DFT results

Task: estimate the DFT (r2SCAN) result for La5Ag2Sb (lanthanum silver antimonide) in I4/mcm, No. 140.
Answer: net spin moment 0.18 μ_B/atom

Q: What does DFT (r2SCAN) give for Y2Re3Si5 (yttrium rhenium silicide) in P4/mnc, No. 128?
A: The net spin moment is 0.00 μ_B/atom.

Q: What does r²SCAN-L give for TaMnCrS6 in Cm?
A: The net spin moment is 0.67 μ_B/atom.

Task: estimate the DFT (r2SCAN) result for Mn3Ta2S8 (manganese tantalum sulfide) in Pbam, No. 55.
Answer: net spin moment 0.69 μ_B/atom

Task: estimate the r²SCAN+rVV10 result for Cs2Ca2NpS6 in C2/m.
Answer: net spin moment 0.00 μ_B/atom

Task: estimate the r²SCANh result for CeMoO4Cl in Pc (remark: in its own antiferromagnetic order).
Answer: net spin moment 0.00 μ_B/atom

Q: What does DFT (r2SCAN) give for Rb2KYbF6 in P21/c?
A: The net spin moment is 0.10 μ_B/atom.

Q: What does r²SCAN+rVV10 give for Ag(HF2)2 in Fddd?
A: The net spin moment is 0.00 μ_B/atom.

Q: What does r²SCAN+U give for Ni3ZrO5 (nickel zirconium oxide) in Cmcm, No. 63?
A: The net spin moment is 0.00 μ_B/atom.

Task: estimate the DFT (r2SCAN) result for V3Ir2Pt3 in Immm.
Answer: net spin moment 0.08 μ_B/atom

Q: What does HSE06+D3 give for Sb2Se2S in R-3m, No. 166?
A: The net spin moment is 0.00 μ_B/atom.

Task: estimate the DFT (r2SCAN) result for NaLaAlSbO6 in R3, No. 146.
Answer: net spin moment 0.00 μ_B/atom

Q: What does DFT (r2SCAN) give for NbCo4In in F-43m?
A: The net spin moment is 1.01 μ_B/atom.

Task: estimate the hybrid DFT (HSE06) result for RuAg in P3m1.
Answer: net spin moment 0.25 μ_B/atom

Q: What does DFT (r2SCAN) give for Ca2PbGe2 (calcium lead germanide) in P4/mbm, No. 127?
A: The net spin moment is 0.00 μ_B/atom.

Q: What does HSEsol give for MnCr2Te4 (manganese chromium telluride) in P-1, No. 2?
A: The net spin moment is 0.00 μ_B/atom.

Task: estimate the r²SCAN+U result for Sr2CrWO6 (strontium chromium tungsten oxide) in I4/mmm, No. 139.
Answer: net spin moment 0.00 μ_B/atom

Task: estimate the r²SCANh result for CuAlTeS in Cc, No. 9.
Answer: net spin moment 0.00 μ_B/atom

Task: estimate the DFT (r2SCAN) result for Bi2V3S6 (bismuth vanadium sulfide) in P6_3/mcm, No. 193.
Answer: net spin moment 0.00 μ_B/atom

Q: What does DFT (r2SCAN) give for RbKPuF6 (rubidium potassium plutonium fluoride) in P-31c, No. 163?
A: The net spin moment is 0.44 μ_B/atom.

Task: estimate the hybrid DFT (HSE06) result for InB3O6 in C2, No. 5.
Answer: net spin moment 0.00 μ_B/atom

Q: What does DFT (r2SCAN) give for the Ti-In-Ga compound Ti12InGa3 in Pmmm, No. 47?
A: The net spin moment is 0.00 μ_B/atom.

Q: What does r²SCAN+U give for BaMn3Fe3O11 in Cmcm?
A: The net spin moment is 0.28 μ_B/atom.

Q: What does r²SCAN+U+rVV10 give for Ag2CrCl6 (silver chromium chloride) in P-1, No. 2?
A: The net spin moment is 0.00 μ_B/atom.